{"compound": "orthorhombic Fe2NiGe2", "space_group": "Pmma", "method": "r2SCAN", "energy above the ground-state hull [meV atom⁻¹]": 110, "energy of cohesion [eV/atom]": 4.38, "DOS at the Fermi level [per eV per atom]": 0.69, "band-structure Sommerfeld coefficient γ_band [mJ/(mol K²)]": 8.10, "volumetric mass density [g cm⁻³]": 7.96}
{"compound": "hexagonal Zr6MnSn2", "space_group": "P-62m", "method": "PBEsol+DMFT", "Sommerfeld parameter γ [mJ/(mol K²)]": 29.142}
{"compound": "tetragonal Cu4AuZn4", "space_group": "I4/mmm", "method": "r2SCAN", "energy above the ground-state hull [meV atom⁻¹]": 36, "energy of cohesion [eV/atom]": 2.86, "DOS at the Fermi level [per eV per atom]": 0.28, "band-structure Sommerfeld coefficient γ_band [mJ/(mol K²)]": 5.85, "volumetric mass density [g cm⁻³]": 10, "DFT+SOC formation energy [eV/atom]": -0.099}
{"compound": "tetragonal CuAg2VTe4", "space_group": "P-42m", "method": "r2SCAN", "α_V/3 (300 K) [×10⁻⁶ K⁻¹]": 13.39, "Grüneisen coefficient at a temperature of 300 K": 0.728, "isobaric heat capacity at room temperature [J/(mol K)]": 193.20, "entropy at 298.15 K [J/(mol K)]": 337.52}
{"compound": "Ga4BiSb3", "space_group": "P-43m", "method": "PET-OMAD-S (machine-learned potential)", "α_V/3 (300 K) [×10⁻⁶ K⁻¹]": 5.320, "Grüneisen coefficient at a temperature of 300 K": 0.539, "isobaric heat capacity at room temperature [J/(mol K)]": 192.00, "entropy at 298.15 K [J/(mol K)]": 330.16}
{"compound": "orthorhombic Mo (molybdenum)", "space_group": "Fddd", "experiment": "Mo (Im-3m): Sommerfeld coefficient = 1.83 mJ/(mol K²)", "method": "PBEsol+DMFT", "Sommerfeld parameter γ [mJ/(mol K²)]": 1.796}
{"compound": "orthorhombic LaPd10Pt2", "space_group": "Fmmm", "method": "r2SCAN", "energy above the ground-state hull [meV atom⁻¹]": 38, "energy of cohesion [eV/atom]": 4.62, "DOS at the Fermi level [per eV per atom]": 1.13, "band-structure Sommerfeld coefficient γ_band [mJ/(mol K²)]": 34.6, "volumetric mass density [g cm⁻³]": 12.2, "DFT+SOC formation energy [eV/atom]": -0.293}
{"compound": "orthorhombic TiW", "space_group": "Cmmm", "method": "PET-OMAD-S (machine-learned potential)", "lowest zone-centre optic mode frequency (negative when imaginary) [1/cm]": 133.6, "α_V/3 (300 K) [×10⁻⁶ K⁻¹]": 7.776, "Grüneisen coefficient at a temperature of 300 K": 1.720, "isobaric heat capacity at room temperature [J/(mol K)]": 47.76, "entropy at 298.15 K [J/(mol K)]": 67.82}
{"compound": "Si0.78B0.22O0.849N0.694 glass", "method": "r2SCAN+rVV10", "remark": "a learned potential made the glass; the cells have voids", "vibrational entropy (300 K) [k_B per atom]": 1.37, "E_ZPE [meV atom⁻¹]": 114}
{"compound": "orthorhombic RhAuCu4", "space_group": "Pmmm", "method": "PBEsol+DMFT", "Sommerfeld parameter γ [mJ/(mol K²)]": 13.590}
{"compound": "hexagonal VS (vanadium(II) sulfide)", "space_group": "P63/mmc", "experiment": "standard entropy = 60.7 J/(mol K) (B8, 298 K)", "method": "r2SCAN", "phonon entropy at 50 K [J/(mol K)]": 2.0, "phonon entropy at 100 K [J/(mol K)]": 10.6, "phonon entropy at 200 K [J/(mol K)]": 31.8, "phonon entropy at 298 K [J/(mol K)]": 48.4, "phonon entropy at 600 K [J/(mol K)]": 81.0, "phonon entropy at 1000 K [J/(mol K)]": 106.0}
{"compound": "tetragonal InGa2Se4", "space_group": "P-42m", "method": "r2SCAN+rVV10", "energy above the ground-state hull [meV atom⁻¹]": 139, "energy of cohesion [eV/atom]": 3.34, "DOS at the Fermi level [per eV per atom]": 0.33, "band-structure Sommerfeld coefficient γ_band [mJ/(mol K²)]": 5.46, "volumetric mass density [g cm⁻³]": 4.97}